Calculated properties

| Crystal | Symmetry | Theory | Result |
|---|---|---|---|
| K2HfSnS4 | P2/m | r2SCAN with spin–orbit coupling | valence spin splitting 0.00 meV; valence spin splitting coefficient α 0.00 eV Å; conduction spin splitting 0.00 meV; conduction spin splitting coefficient α 0.00 eV Å |
| La8GaAl7O24 | Pm-3m | r2SCAN with spin–orbit coupling | valence spin splitting 0.00 meV; valence spin splitting coefficient α 0.00 eV Å; conduction spin splitting 0.00 meV; conduction spin splitting coefficient α 0.00 eV Å |
| monoclinic AlYBaS<sub>4</sub> | P2<sub>1</sub>/m | r2SCAN with spin–orbit coupling | valence spin splitting 0.00 meV; valence spin splitting coefficient α 0.00 eV Å; conduction spin splitting 0.00 meV; conduction spin splitting coefficient α 0.00 eV Å |
| tetragonal SnBaLi<sub>2</sub>S<sub>4</sub> | I-42m | r2SCAN with spin–orbit coupling | valence spin splitting 0.00 meV; conduction spin splitting 0.00 meV |